formula  space group  method  result
Gd5O4(SeO3)2Cl3  C2/m  r2SCAN  number of electrons in occupied 5d states per Gd atom 1.2; centre of gravity of the occupied Gd 5d states with respect to the top of the valence band -2.53 eV; number of electrons in occupied 4f states per Gd atom 7.1; centre of gravity of the occupied Gd 4f states with respect to the top of the valence band -2.58 eV; number of electrons in occupied 4p states per Se atom 2.1; centre of gravity of the occupied Se 4p states with respect to the top of the valence band -5.37 eV
CeOBr2  P21/m  r²SCAN+rVV10  number of electrons in occupied 5d states per Ce atom 1.5; centre of gravity of the occupied Ce 5d states with respect to the top of the valence band -2.79 eV; number of electrons in occupied 4f states per Ce atom 0.9; centre of gravity of the occupied Ce 4f states with respect to the top of the valence band -1.40 eV; number of electrons in occupied 2p states per O atom 4.5; centre of gravity of the occupied O 2p states with respect to the top of the valence band -2.70 eV
TlNiO3  P21/c  r²SCAN+U  number of electrons in occupied 6s states per Tl atom 0.8; centre of gravity of the occupied Tl 6s states with respect to the top of the valence band -5.61 eV; number of electrons in occupied 6p states per Tl atom 0.7; centre of gravity of the occupied Tl 6p states with respect to the top of the valence band -3.60 eV; number of electrons in occupied 3d states per Ni atom 8.1; centre of gravity of the occupied Ni 3d states with respect to the top of the valence band -3.62 eV
Ca3Zn8Sn3  Immm  r2SCAN  number of electrons in occupied 3d states per Zn atom 10; occupied Zn 3d band center relative to the Fermi level -7.54 eV; number of electrons in occupied 5s states per Sn atom 1.7; occupied Sn 5s band center relative to the Fermi level -7.28 eV; number of electrons in occupied 5p states per Sn atom 3.5; occupied Sn 5p band center relative to the Fermi level -2.86 eV
Fe3Sb(PO4)4  Pm  r²SCAN+U  number of electrons in occupied 3p states per P atom 1.0; occupied P 3p band center relative to the Fermi level -7.26 eV; number of electrons in occupied 2p states per O atom 5.0; occupied O 2p band center relative to the Fermi level -5.14 eV
CaMo5O8  P21/c  r²SCAN+U  number of electrons in occupied 4d states per Mo atom 4.2; centre of gravity of the occupied Mo 4d states with respect to the top of the valence band -3.20 eV; number of electrons in occupied 2p states per O atom 5.0; centre of gravity of the occupied O 2p states with respect to the top of the valence band -4.17 eV
ZrRuZn2  Pmmn  r2SCAN  number of electrons in occupied 4d states per Zr atom 3.4; occupied Zr 4d band center relative to the Fermi level -2.46 eV; number of electrons in occupied 4d states per Ru atom 7.7; occupied Ru 4d band center relative to the Fermi level -2.16 eV; number of electrons in occupied 3d states per Zn atom 9.9; occupied Zn 3d band center relative to the Fermi level -7.50 eV
SrPtWO6  P312  r2SCAN  number of electrons in occupied 5d states per Pt atom 7.6; centre of gravity of the occupied Pt 5d states with respect to the top of the valence band -3.58 eV; number of electrons in occupied 5d states per W atom 3.0; centre of gravity of the occupied W 5d states with respect to the top of the valence band -5.13 eV; number of electrons in occupied 2p states per O atom 4.9; centre of gravity of the occupied O 2p states with respect to the top of the valence band -3.46 eV
BaHgPuTe3  P21/m  r²SCAN+rVV10  number of electrons in occupied 5p states per Ba atom 6.0; occupied Ba 5p band center relative to the Fermi level -13.52 eV; number of electrons in occupied 5d states per Hg atom 9.9; occupied Hg 5d band center relative to the Fermi level -7.13 eV; number of electrons in occupied 6d states per Pu atom 2.3; number of electrons in occupied 5f states per Pu atom 5.4
CsPuO4  P21/c  r²SCAN+U  number of electrons in occupied 2p states per O atom 4.4; centre of gravity of the occupied O 2p states with respect to the top of the valence band -2.14 eV
Sc3In2Ga  P4/mmm  r2SCAN  number of electrons in occupied 3d states per Sc atom 1.9; occupied Sc 3d band center relative to the Fermi level -1.57 eV; number of electrons in occupied 5s states per In atom 1.1; occupied In 5s band center relative to the Fermi level -5.94 eV; number of electrons in occupied 5p states per In atom 2.4; occupied In 5p band center relative to the Fermi level -2.60 eV
Pb2NpTeO8  P21/c  r2SCAN  number of electrons in occupied 5f states per Np atom 3.6; centre of gravity of the occupied Np 5f states with respect to the top of the valence band -1.72 eV; number of electrons in occupied 5s states per Te atom 0.7; centre of gravity of the occupied Te 5s states with respect to the top of the valence band -9.60 eV; number of electrons in occupied 5p states per Te atom 1.2; centre of gravity of the occupied Te 5p states with respect to the top of the valence band -5.56 eV
Cs2K2RuO4  C2/m  r2SCAN  number of electrons in occupied 5p states per Cs atom 5.9; centre of gravity of the occupied Cs 5p states with respect to the top of the valence band -8.62 eV; number of electrons in occupied 3p states per K atom 5.9; centre of gravity of the occupied K 3p states with respect to the top of the valence band -13.91 eV; number of electrons in occupied 4d states per Ru atom 6.0; centre of gravity of the occupied Ru 4d states with respect to the top of the valence band -3.16 eV
Zr2Cr4Fe3C3  C2/c  r2SCAN  number of electrons in occupied 4d states per Zr atom 3.0; occupied Zr 4d band center relative to the Fermi level -2.87 eV; number of electrons in occupied 3d states per Cr atom 5.1; occupied Cr 3d band center relative to the Fermi level -2.45 eV; number of electrons in occupied 3d states per Fe atom 6.6; occupied Fe 3d band center relative to the Fermi level -2.65 eV
SrZn3(CO3)4  R32  r2SCAN  number of electrons in occupied 3d states per Zn atom 10; centre of gravity of the occupied Zn 3d states with respect to the top of the valence band -4.38 eV; number of electrons in occupied 2p states per C atom 1.4; centre of gravity of the occupied C 2p states with respect to the top of the valence band -6.56 eV; number of electrons in occupied 2p states per O atom 4.9; centre of gravity of the occupied O 2p states with respect to the top of the valence band -3.72 eV
ScPt2Ga  P63/mmc  r2SCAN  number of electrons in occupied 4p states per Ga atom 2.3; occupied Ga 4p band center relative to the Fermi level -3.86 eV
Pd9PtAg2  P4/mmm  r2SCAN  number of electrons in occupied 4d states per Pd atom 9.3; occupied Pd 4d band center relative to the Fermi level -2.40 eV; number of electrons in occupied 5d states per Pt atom 9.0; occupied Pt 5d band center relative to the Fermi level -2.94 eV; number of electrons in occupied 4d states per Ag atom 9.8; occupied Ag 4d band center relative to the Fermi level -4.23 eV
AgAu8Ge2  C2/m  r2SCAN  number of electrons in occupied 4p states per Ge atom 2.8; occupied Ge 4p band center relative to the Fermi level -4.07 eV
LaRhF6  R-3  r2SCAN  number of electrons in occupied 5d states per La atom 0.8; centre of gravity of the occupied La 5d states with respect to the top of the valence band -4.73 eV; number of electrons in occupied 4f states per La atom 0.2; centre of gravity of the occupied La 4f states with respect to the top of the valence band -3.84 eV; number of electrons in occupied 4d states per Rh atom 7.0; centre of gravity of the occupied Rh 4d states with respect to the top of the valence band -1.73 eV
Sn3TeS8  R-3m  r²SCAN+rVV10  number of electrons in occupied 3p states per S atom 4.5; centre of gravity of the occupied S 3p states with respect to the top of the valence band -2.78 eV
SrLaAuTe2S  Cmcm  r²SCAN+rVV10  number of electrons in occupied 5d states per La atom 2.0; number of electrons in occupied 4f states per La atom 0.2; centre of gravity of the occupied La 4f states with respect to the top of the valence band -1.49 eV; number of electrons in occupied 5d states per Au atom 9.7; centre of gravity of the occupied Au 5d states with respect to the top of the valence band -3.98 eV; number of electrons in occupied 5s states per Te atom 1.8
Zr2Mn4Ga3C3  C2/c  r2SCAN  number of electrons in occupied 4d states per Zr atom 3.0; occupied Zr 4d band center relative to the Fermi level -2.95 eV; number of electrons in occupied 3d states per Mn atom 5.7; occupied Mn 3d band center relative to the Fermi level -2.65 eV; number of electrons in occupied 4s states per Ga atom 1.0; occupied Ga 4s band center relative to the Fermi level -7.36 eV
Zr5NbRu6  Immm  r2SCAN  number of electrons in occupied 4d states per Zr atom 2.9; occupied Zr 4d band center relative to the Fermi level -3.19 eV; number of electrons in occupied 4d states per Nb atom 4.0; occupied Nb 4d band center relative to the Fermi level -3.31 eV; number of electrons in occupied 4d states per Ru atom 7.4; occupied Ru 4d band center relative to the Fermi level -3.09 eV
VIr6Al5  Immm  r2SCAN  number of electrons in occupied 3d states per V atom 3.8; occupied V 3d band center relative to the Fermi level -2.11 eV; number of electrons in occupied 5d states per Ir atom 8.2; occupied Ir 5d band center relative to the Fermi level -4.07 eV; number of electrons in occupied 3p states per Al atom 2.2; occupied Al 3p band center relative to the Fermi level -5.47 eV
YBiTe  I4/mmm  r²SCAN+rVV10  number of electrons in occupied 4d states per Y atom 1.9; number of electrons in occupied 6s states per Bi atom 1.8; occupied Bi 6s band center relative to the Fermi level -10.93 eV; number of electrons in occupied 6p states per Bi atom 3.4; occupied Bi 6p band center relative to the Fermi level -2.76 eV; number of electrons in occupied 5s states per Te atom 1.7
Ba2IrZn  Amm2  r2SCAN  number of electrons in occupied 5p states per Ba atom 6.0; occupied Ba 5p band center relative to the Fermi level -14.09 eV; number of electrons in occupied 5d states per Ir atom 8.8; occupied Ir 5d band center relative to the Fermi level -1.84 eV; number of electrons in occupied 3d states per Zn atom 10; occupied Zn 3d band center relative to the Fermi level -7.34 eV
C20H20N4O6S2  P-1  r²SCAN+rVV10  number of electrons in occupied 2p states per C atom 2.8; centre of gravity of the occupied C 2p states with respect to the top of the valence band -4.96 eV; number of electrons in occupied 1s states per H atom 0.6; centre of gravity of the occupied H 1s states with respect to the top of the valence band -6.43 eV; number of electrons in occupied 2p states per O atom 4.9; centre of gravity of the occupied O 2p states with respect to the top of the valence band -3.04 eV
Mg3IrO6  R-3  r2SCAN  number of electrons in occupied 5d states per Ir atom 6.0; centre of gravity of the occupied Ir 5d states with respect to the top of the valence band -5.06 eV; number of electrons in occupied 2p states per O atom 5.2; centre of gravity of the occupied O 2p states with respect to the top of the valence band -2.83 eV
BaLa3Au4  Pm  r2SCAN  number of electrons in occupied 5p states per Ba atom 5.9; occupied Ba 5p band center relative to the Fermi level -13.89 eV; number of electrons in occupied 5d states per La atom 2.3; occupied La 5d band center relative to the Fermi level -2.17 eV; number of electrons in occupied 4f states per La atom 0.2; occupied La 4f band center relative to the Fermi level -2.30 eV
Zr3InS  C2/m  r2SCAN  number of electrons in occupied 4d states per Zr atom 3.1; occupied Zr 4d band center relative to the Fermi level -1.89 eV; number of electrons in occupied 5s states per In atom 1.1; occupied In 5s band center relative to the Fermi level -6.11 eV; number of electrons in occupied 5p states per In atom 2.4; occupied In 5p band center relative to the Fermi level -2.38 eV
MgCu2Si  Cmcm  r2SCAN  number of electrons in occupied 3d states per Cu atom 9.7; occupied Cu 3d band center relative to the Fermi level -3.72 eV; number of electrons in occupied 3p states per Si atom 3.8; occupied Si 3p band center relative to the Fermi level -3.90 eV
Ra3Sc2UO9  P-3m1  r2SCAN  number of electrons in occupied 2p states per O atom 5.0; centre of gravity of the occupied O 2p states with respect to the top of the valence band -1.78 eV